- Zn2OS (space group I-42d): r2SCAN highest polar longitudinal optical phonon frequency 508 cm⁻¹
- NaDyNiWO6 (space group P21): r²SCAN+U and HSE06 highest polar longitudinal optical phonon frequency 892 cm⁻¹
- Ca3Mo2Si3O12 (space group Ia-3d): PBEsol+U highest polar longitudinal optical phonon frequency 960 cm⁻¹
- K$_{2}$Pb$_{2}$O$_{3}$ (space group I2$_{1}$3): r2SCAN highest polar longitudinal optical phonon frequency 619 cm⁻¹